Crystal  Space group  Method  Result
monoclinic Ca$_{2}$Mn$_{2}$P$_{2}$N  C2/m, No. 12  r2SCAN  magnitude of C$_{Q}$(Mn) 38.3 MHz; highest-frequency Mn NQR line 10.6 MHz; zz component of the P electric-field-gradient tensor in its principal axis system -1.76 ×10²¹ V/m²; EFG asymmetry parameter η at the P site 0.47; zz component of the N electric-field-gradient tensor in its principal axis system -1.27 ×10²¹ V/m²; EFG asymmetry parameter η at the N site 0.45
cubic RhPS  P2$_{1}$3, No. 198  r2SCAN  magnitude of C$_{Q}$(S) 13.8 MHz; highest-frequency S NQR line 6.91 MHz
rhombohedral ScPt$_{2}$Zn$_{2}$Ga$_{2}$  R$\bar{3}$m, No. 166  r2SCAN  magnitude of C$_{Q}$(Zn) 20.0 MHz; highest-frequency Zn NQR line 6.01 MHz; zz component of the Ga electric-field-gradient tensor in its principal axis system -6.63 ×10²¹ V/m²; EFG asymmetry parameter η at the Ga site 0.00; magnitude of C$_{Q}$(Ga) 27.4 MHz; highest-frequency Ga NQR line 13.7 MHz
chalcopyrite copper gallium diselenide  -  r2SCAN  magnitude of C$_{Q}$(Ga) 1.06 MHz; highest-frequency Ga NQR line 0.529 MHz; zz component of the Se electric-field-gradient tensor in its principal axis system -17.2 ×10²¹ V/m²; EFG asymmetry parameter η at the Se site 0.76
La5RuIn  P4/mmm  r2SCAN  magnitude of C$_{Q}$(In) 43.8 MHz; highest-frequency In NQR line 7.29 MHz
brannerite-type magnesium metavanadate  -  r2SCAN  magnitude of C$_{Q}$(V) 7.03 MHz; highest-frequency V NQR line 1.49 MHz
rhombohedral Ba$_{2}$Pd$_{2}$Ag$_{15}$  R$\bar{3}$m, No. 166  r2SCAN  magnitude of C$_{Q}$(Pd) 51.5 MHz; highest-frequency Pd NQR line 15.5 MHz
monoclinic CsMoO(P$_{2}$O$_{7}$)  P2$_{1}$/c, No. 14  r2SCAN+U  magnitude of C$_{Q}$(Mo) 2.81 MHz; highest-frequency Mo NQR line 0.802 MHz
monoclinic NiPdTe$_{4}$  P2/m, No. 10  r2SCAN+rVV10  magnitude of C$_{Q}$(Pd) 31.1 MHz; highest-frequency Pd NQR line 9.18 MHz
tetragonal Ca$_{2}$Au$_{4}$Ga$_{3}$Ge  P$\bar{4}$m2, No. 115  r2SCAN  magnitude of C$_{Q}$(Ge) 25.3 MHz; highest-frequency Ge NQR line 4.21 MHz
UBi3Rb3Te8  R-3m, rhombohedral  r2SCAN+rVV10  magnitude of C$_{Q}$(Bi) 92.6 MHz; highest-frequency Bi NQR line 15.0 MHz
Cs2Hg2GeI4  I4/mmm  r2SCAN+rVV10  magnitude of C$_{Q}$(Ge) 20.6 MHz; highest-frequency Ge NQR line 3.43 MHz; zz component of the I electric-field-gradient tensor in its principal axis system 29.4 ×10²¹ V/m²; EFG asymmetry parameter η at the I site 0.02; magnitude of C$_{Q}$(I) 490 MHz; highest-frequency I NQR line 147 MHz
tetragonal HfPdCu  P4/nmm, No. 129  r2SCAN  magnitude of C$_{Q}$(Pd) 158 MHz; highest-frequency Pd NQR line 47.4 MHz; zz component of the Cu electric-field-gradient tensor in its principal axis system -0.82 ×10²¹ V/m²; EFG asymmetry parameter η at the Cu site 0.00; magnitude of C$_{Q}$(Cu) 4.39 MHz; highest-frequency Cu NQR line 2.19 MHz
Sc4NiCu2Zn  R-3m  r2SCAN  magnitude of C$_{Q}$(Cu) 0.448 MHz; highest-frequency Cu NQR line 0.224 MHz; zz component of the Zn electric-field-gradient tensor in its principal axis system -1.12 ×10²¹ V/m²; EFG asymmetry parameter η at the Zn site 0.00; magnitude of C$_{Q}$(Zn) 3.30 MHz; highest-frequency Zn NQR line 0.990 MHz
hexagonal Mn$_{2}$Cu$_{3}$Ge  P6$_{3}$/mmc, No. 194  r2SCAN  magnitude of C$_{Q}$(Cu) 18.0 MHz; highest-frequency Cu NQR line 9.17 MHz; zz component of the Ge electric-field-gradient tensor in its principal axis system -5.14 ×10²¹ V/m²; EFG asymmetry parameter η at the Ge site 0.00; magnitude of C$_{Q}$(Ge) 24.3 MHz; highest-frequency Ge NQR line 4.06 MHz
orthorhombic MgNiPdO$_{4}$  Imma, No. 74  r2SCAN+U  magnitude of C$_{Q}$(Ni) 25.0 MHz; highest-frequency Ni NQR line 12.5 MHz
tetragonal Pd$_{6}$GaAs  P4/mmm, No. 123  r2SCAN  magnitude of C$_{Q}$(As) 4.29 MHz; highest-frequency As NQR line 2.14 MHz
cubic Zr$_{3}$Ni$_{6}$Ga$_{2}$  Im$\bar{3}$m, No. 229  r2SCAN  magnitude of C$_{Q}$(Ni) 6.87 MHz; highest-frequency Ni NQR line 3.45 MHz; zz component of the Ga electric-field-gradient tensor in its principal axis system 2.87 ×10²¹ V/m²; EFG asymmetry parameter η at the Ga site 0.00; magnitude of C$_{Q}$(Ga) 11.9 MHz; highest-frequency Ga NQR line 5.93 MHz
hexagonal gadolinium chloride  -  r2SCAN  magnitude of C$_{Q}$(Cl) 10.7 MHz; highest-frequency Cl NQR line 5.48 MHz
trigonal HfZrBiSb  P$\bar{3}$m1, No. 164  r2SCAN+rVV10  magnitude of C$_{Q}$(Zr) 12.1 MHz; highest-frequency Zr NQR line 3.63 MHz; zz component of the Bi electric-field-gradient tensor in its principal axis system -6.84 ×10²¹ V/m²; EFG asymmetry parameter η at the Bi site 0.00; magnitude of C$_{Q}$(Bi) 69.8 MHz; highest-frequency Bi NQR line 11.6 MHz
tetragonal strontium zirconate  -  r2SCAN  magnitude of C$_{Q}$(Zr) 0.420 MHz; highest-frequency Zr NQR line 0.126 MHz
SrNi2B2  Cmcm  r2SCAN  magnitude of C$_{Q}$(Ni) 14.9 MHz; highest-frequency Ni NQR line 7.97 MHz; zz component of the B electric-field-gradient tensor in its principal axis system 1.83 ×10²¹ V/m²; EFG asymmetry parameter η at the B site 0.15; magnitude of C$_{Q}$(B) 1.80 MHz; highest-frequency B NQR line 0.903 MHz
Pt4Cu2In2B  I4/mmm  r2SCAN  magnitude of C$_{Q}$(In) 92.4 MHz; highest-frequency In NQR line 15.4 MHz; zz component of the B electric-field-gradient tensor in its principal axis system 1.33 ×10²¹ V/m²; EFG asymmetry parameter η at the B site 0.00; magnitude of C$_{Q}$(B) 1.30 MHz; highest-frequency B NQR line 0.652 MHz
RbKIn2Te4  I422, no. 97  r2SCAN+rVV10  magnitude of C$_{Q}$(K) 2.07 MHz; highest-frequency K NQR line 1.04 MHz; zz component of the In electric-field-gradient tensor in its principal axis system -2.63 ×10²¹ V/m²; EFG asymmetry parameter η at the In site 0.14; magnitude of C$_{Q}$(In) 49.1 MHz; highest-frequency In NQR line 8.18 MHz